Computed values

According to PBEsol, B4N2PAs in R3m (+0.8% uniaxial strain along [11-20]) has a lowest zone-center optical phonon frequency (negative if imaginary) of 151.6 cm-1.
At the r²SCAN level, tetragonal Sr2Ag3InAl4 in P-4m2 shows a plasma frequency of 5.01 eV, a √⟨v_F²⟩ of 7.10 ×10⁵ m/s, a λ × ρ0 of 14.3 ×10⁻¹⁶ Ω m², a smallest intraband plasma frequency of 3.96 eV, a maximum plasma frequency of 5.46 eV and a resistivity scaling figure of merit ρλ for the best axis of 11.9 ×10⁻¹⁶ Ω m².
According to r2SCAN+rVV10 with HSE06 band edges, an orthorhombic Y3TaO7(110)/hexagonal MoTe2(0001) stack has an Ev(Y3TaO7) - Ev(MoTe2) of -2.06 eV and an Ec(Y3TaO7) - Ec(MoTe2) of 1.79 eV.
At the r2SCAN with HSE06 band edges level, the Mg vacancy in monoclinic SrMgP3O2N5 in P21/c (in the growth regime where the defect forms most readily) (remark: further charges may be stable) shows a formation energy at the VBM for charge state +2 of 5.83 eV, a formation energy at the VBM for charge state -1 of 5.49 eV and a formation energy at the VBM for charge state -2 of 7.04 eV.
According to r2SCAN+rVV10, non-crystalline (SiO2)0.85(CaO)0.15 (remark: a learned potential made the glass) has a ρ of 2.383 g/cm3, a tensile modulus of 65.686 GPa, an average number of nearest neighbors per cation of 4.255, a mean bond length of 1.785 Å and an energy of formation from the elements of -3.026 eV atom⁻¹.
At the HSE06 level, trigonal RbNiRhCl6 in P312 shows a highest Ni on-site moment magnitude within atom-centered spheres of 1.69 Bohr magnetons.
At the r2SCAN+rVV10 level, Rb3Ce3ZrSe8 in R-3m shows a shortest Zr–Se distance of 2.74 Å, a shortest Ce–Se distance of 2.96 Å and a shortest Rb–Se distance of 3.42 Å.
At the vdW-DF2 level, monoclinic Nb5Ge in P2/m shows an average volume per atom of 18.7 Å^3/atom.
At the r2SCAN+rVV10 shifted to the HSE06 gap level, triclinic C16H9ClO4 in P-1 shows a direct optical absorption onset E_onset at 1 μm⁻¹ of 3.75 eV, a calculated onset energy in excess of the band gap Eg of 0.05 eV, a direct optical absorption onset E_onset at 10 μm⁻¹ of 3.88 eV, an absorption coefficient at 589 nm from direct transitions of 0.00 per μm and an ideal solar conversion efficiency of a 0.5 micron thick PV cell without phonon-assisted absorption of 0.4 %.
At the r²SCAN level, tetragonal MnRh4ZnGa2 in P4/mmm shows a ρλ product along the least favorable axis of 15.6 ×10⁻¹⁶ Ω m².
At the r²SCAN level, monoclinic gallium orthoniobate (GaNbO4) in P2/c shows a vibrational frequency with the highest IR intensity of 586 cm-1, an integrated intensity of the strongest infrared absorption band of 1567 km/mol, a total IR intensity of 7812 km/mol and an ωLO,max of 834 cm-1.
At the r2SCAN+rVV10 with HSE06 band edges level, Ru(0001) on Al2O3(100) (β-gallia structure) shows an n-type Schottky barrier of 2.67 eV.
According to r²SCAN, MnP-type platinum monogermanide in Pnma ((100) in-plane biaxial strain of +0.75%) has a lowest zone-center optical phonon frequency (negative if imaginary) of 35.89 cm-1.
According to r2SCAN + SOC, monoclinic PtSeO3 in P21/m has a thermopower S (undoped, T = 900 K) of -372 μV K⁻¹.
According to r²SCAN, chalcopyrite copper thiogallate has a hull distance of 0.0 meV per atom, an energy of cohesion of 3.87 eV atom⁻¹ and a mass density of 4.41 g/cm3. In experiments on it, the density is 4.38 g/cm³ (chalcopyrite, 298 K).
According to r2SCAN shifted to the HSE06 gap, trigonal Na14Zn2S9 in P-3 has a static refractive index n(0) of 1.87, an optical permittivity ε_opt of 3.51, a RI at 589 nm of 1.95, a Δn(λ → ∞) of 0.004, a refractive-index anisotropy at 589 nm of 0.004 and an Abbe number of 16.
At the r2SCAN+rVV10 level, monoclinic Pa2PuS6 in C2/m shows a magnitude of the Pa spin magnetic moment with spin-orbit coupling of 0.39 Bohr magnetons, a magnitude of the Pu spin magnetic moment with spin-orbit coupling of 4.50 Bohr magnetons and a total spin moment (SOC included) of 5.67 μB per formula unit.
At the r2SCAN with HSE06 band edges level, the Ta self-interstitial in hexagonal perovskite Ba5Ta4O15 (remark: further charges may be stable) shows a zero-phonon line energy E_ZPL for capture of a hole by the defect with charge +3 of 3.25 eV, a Franck–Condon relaxation energy on hole trapping by the +3 charge state of 0.97 eV, an average phonon energy for hole capture in charge state +3 of 67 meV, a lower-bound estimate of the Huang–Rhys parameter S for hole trapping in charge state +3 of 14.4, a ΔEb (classical, nonradiative hole capture, q = +3) of 1.35 eV and a vertical emission energy for radiative hole capture by the +3 state of 2.28 eV.
According to PET-MAD-S 1.6 (machine-learned potential), orthorhombic MgSiSbAs in I212121 has a B0 of 52 GPa.
According to r2SCAN with HSE06 band edges, N vacancy in Ca3Ga2N4 in C2/c (site 8f at 0.12 0.33 0.02) (remark: further charges may be stable) has a number of singly occupied orbitals in the +3 charge state of 0.00, a number of singly occupied orbitals in the +2 charge state of 1, a number of singly occupied orbitals in the +1 charge state of 0.00 and a number of singly occupied orbitals in the -1 charge state of 0.00.
According to r2SCAN + SOC, electrons in cubic BaZrO3 in Pm-3m has a maximum S²σ/τ at 300 K for abs(S) ≥ 100 μV/K of 13 ×10¹⁰ W/(m K² s) and a maximum S²σ/τ at 600 K for abs(S) ≥ 100 μV/K of 42 ×10¹⁰ W/(m K² s).
At the r²SCAN level, orthorhombic trilithium niobate (Li3NbO4) in Pmn21 shows a hull distance of 21 meV per atom, an energy of cohesion of 5.42 eV atom⁻¹ and a mass density of 3.31 g/cm3.
At the r2SCAN+U level, orthorhombic CoAsO4 in Imma shows a me* of 1.30 m₀.
According to r²SCAN, monoclinic ordered CaAuIn1.5Ga0.5 in Cm (remark: metallic, and in good metals electrons carry most of the heat) has a B/G of 1.80, a compressional wave velocity of 3.74 km/s, a transverse speed of sound of 2.11 km/s, a mean acoustic wave velocity of 2.35 km/s, a T_Debye of 247 K and a minimum phonon thermal conductivity of 0.55 W m⁻¹ K⁻¹.
At the r²SCAN level, the neutral Cl vacancy in tetragonal CuGaCl4 in P-42c (Cl-rich growth conditions) shows a formation energy E_f of 3.06 eV.
At the r2SCAN+U level, monoclinic PbFe(SeO4)2 in C2/m shows a hull distance of 54 meV per atom, a mass density of 5.18 g/cm3 and an energy of formation including the spin-orbit interaction of -1.075 eV atom⁻¹.
At the r2SCAN+rVV10 level, monoclinic Pt5RhTe12 in C2/m shows a shortest Rh–Te distance of 2.66 Å and a shortest Pt–Te distance of 2.69 Å.
According to r2SCAN+rVV10, monoclinic Cs2CeAu2Se4 in C2/m has a shortest Au–Se distance of 2.55 Å, a shortest Ce–Se distance of 2.91 Å and a shortest Cs–Se distance of 3.55 Å.
According to r2SCAN+D3(BJ), an In substitutional on Ga (site 2 of 2) in γ-gallium monoselenide (sublattice concentration 1/14) has a lattice parameter along the a axis of 3.774 Å, a mean dopant-site bond length (CN = 4) of 2.613 Å and a change in cell volume per atom of 1.432 %.
At the dielectric-dependent PBE0 level, the amorphous BaSrO (Ba content 70%)/GaN heterojunction (remark: a learned potential made the glass) shows a calculated energy gap of the insulator of 3.627 eV.
At the HISS level, trigonal SnTaAsO6 in P312 shows a me* of 0.73 m₀.
According to HSE06, orthorhombic PtSiS in Pbca has a calculated smallest direct band-gap energy Eg,dir of 2.10 eV, a mass density of 8.64 g/cm3 and a decomposition energy (negative if stable) of 7 meV per atom.